Task: estimate the r²SCAN result for Pd₄Sr₂Ge₃P (No. 115).
Answer: interband ε2 (0.5 eV) 56, interband ε2 (0.75 eV) 51, interband ε2 (1 eV) 33, interband ε2 (1.25 eV) 30, interband ε2 (1.5 eV) 21 and interband ε2 (2 eV) 10

Q: What does r2SCAN shifted to the HSE06 gap+SOC give for LiHgNpO5 (C2/c)?
A: The computed onset above band gap is 0.05 eV, the onset of direct absorption at 10 per μm is 3.14 eV, the direct absorption at 589 nm is 0.00 per μm and the efficiency of an ideal solar cell 0.5 μm thick by direct absorption is 15.0 %.

Q: What does r²SCAN give for Pt₆CrZr (No. 123)?
A: The plasma frequency is 3.37 eV, the rms Fermi velocity is 2.81 ×10⁵ m/s, the resistivity times mean free path is 14.0 ×10⁻¹⁶ Ω m², the lowest plasma frequency is 2.23 eV, the highest plasma frequency is 3.81 eV and the resistivity times mean free path along best axis is 10.9 ×10⁻¹⁶ Ω m².

Task: estimate the r2SCAN+SOC result for SnInAuSe₃ (No. 63) (remark: The undoped crystal's own electrons and holes change the coefficient by 10 μV/K or more up to 10¹⁹ per cm³ at 600 K and up to 10¹⁹ at 900 K, and the second set's often at heavier doping and lower temperature too. Those values hang on the gap, and on giving electrons and holes the same relaxation time. r2SCAN usually makes a gap too narrow. HSE06 gives these bands a gap of 0.63 eV).
Answer: undoped Seebeck coefficient (300 K) 33 μV/K, undoped Seebeck coefficient (600 K) -3 μV/K and undoped Seebeck coefficient (900 K) -4 μV/K

Q: What does r²SCAN give for AcOCl (P4/nmm)?
A: The field gradient Vzz (Ac) is 12.4 ×10²¹ V/m², the field gradient's asymmetry (Ac) is 0.00, the field gradient Vzz (O) is 0.31 ×10²¹ V/m², the field gradient's asymmetry (O) is 0.00, the quadrupole coupling size (O) is 0.192 MHz and the highest NQR line (O) is 0.058 MHz.

Q: What does r2SCAN+U give for Sc₂MnCoO₆ (No. 14)?
A: The effective density of valence states at 300 K is 9.4e+19 per cm³, the distance to the next valence band of its spin is 0.00 eV and the distance to the valence top of the other spin is 0.12 eV.

Task: estimate the HSE result for GaB₄As₂P₂Sb (No. 1).
Answer: computed band gap 1.54 eV

Task: estimate the r²SCAN result for Sc3NS2 (P-3m1).
Answer: states at the Fermi level 0.38 per eV per atom

Q: What does r²SCAN give for Rh₆USi₄ (No. 187)?
A: The resistivity times mean free path along worst axis is 25.4 ×10⁻¹⁶ Ω m² and the spin polarisation of current is -25 %.

Q: What does r2SCAN shifted to the HSE06 gap give for CeK₂O₃ (No. 12)?
A: The refractive index at long wavelengths is 1.86, the electronic permittivity is 3.45, the refractive index at 589 nm is 1.91, the birefringence at long wavelengths is 0.099, the birefringence at 589 nm is 0.117 and the Abbe number is 24.

Q: What does r2SCAN+rVV10 give for C20H40N4P2 (P-1)?
A: The bulk over shear modulus is 1.90, the longitudinal sound speed is 3.96 km/s, the transverse sound speed is 2.20 km/s, the mean sound speed is 2.45 km/s, the Debye temperature is 360 K and the minimum lattice thermal conductivity is 1.1 W/(m K).

Q: What does r²SCAN give for SrHf2N3 (Immm)?
A: The volume is 13.3 Å³/atom.

Task: estimate the r²SCAN result for Fe3Zn4 (P63/m).
Answer: field gradient Vzz (Fe) 1.24 ×10²¹ V/m² and field gradient's asymmetry (Fe) 0.68

Q: What does HSE give for Pb₂B₂O₅ (No. 1)?
A: The computed least direct gap is 3.91 eV, the computed band gap with spin-orbit coupling is 3.63 eV and the computed least direct gap with spin-orbit coupling is 3.76 eV.

Task: estimate the HSE03 result for PtRh2Cd (Cmmm).
Answer: lowest optical phonon at the zone centre (negative if imaginary) 70.21 cm⁻¹

Q: What does r²SCAN give for SnAu₂La₂Ge (No. 156)?
A: The interband ε2 (3 eV) is 12 and the interband ε2 (5 eV) is 9.7.

Task: estimate the r²SCAN result for AlV₂Nb (No. 225).
Answer: distance to the next valence band of its spin 0.00 eV

Task: estimate the r2SCAN+SOC result for Zn₃GeN (No. 221).
Answer: formation energy 0.38 eV/atom

Q: What does r²SCAN give for the (01-12) surface of Sr3Al2O6 (R-3m) (remark: the crystal distorts in a learned potential)?
A: The surface semilocal ionisation energy is 3.72 eV and the surface semilocal electron affinity is -0.27 eV.

Q: What does r²SCAN give for ScTaFe4 (F-43m)?
A: The electrons per atom (filled shells, Sc 3d) is 2.0, the band centre from the Fermi level (filled shells, Sc 3d) is -2.14 eV, the electrons per atom (filled shells, Ta 5d) is 4.0, the band centre from the Fermi level (filled shells, Ta 5d) is -2.47 eV, the electrons per atom (filled shells, Fe 3d) is 6.8 and the band centre from the Fermi level (filled shells, Fe 3d) is -2.56 eV.

Task: estimate the HSE result for WHfNa₂O₆ (No. 148) (remark: doubtful: two programs disagree under PBEsol).
Answer: lowest optical phonon at the zone centre (negative if imaginary) -27.73 cm⁻¹

Q: What does r2SCAN+U shifted to the HSE06 gap give for Na₂MnCO₇P (No. 11)?
A: The refractive index at long wavelengths is 1.70, the electronic permittivity is 2.89, the refractive index at 589 nm is 1.80, the birefringence at long wavelengths is 0.211, the birefringence at 589 nm is 0.303 and the onset of direct absorption at 1 per μm is 2.68 eV.

Task: estimate the r²SCAN result for In₃Ru₂NiSc₃ (No. 189).
Answer: field gradient Vzz (Sc) 2.61 ×10²¹ V/m², field gradient's asymmetry (Sc) 0.22, quadrupole coupling size (Sc) 13.9 MHz, highest NQR line (Sc) 2.96 MHz, field gradient Vzz (Ni) 3.83 ×10²¹ V/m² and field gradient's asymmetry (Ni) 0.00

Task: estimate the r2SCAN+rVV10 result for amorphous Si₀.₅₁Li₀.₃₃B₀.₁₆O₁.₄₂₅ (remark: a learned potential made the glass; this method failed its lab check; its conductivities tend to be low).
Answer: Allen-Feldman thermal conductivity at 300 K 0.882 W/(m K) and thermal diffusivity at 300 K 0.445 mm²/s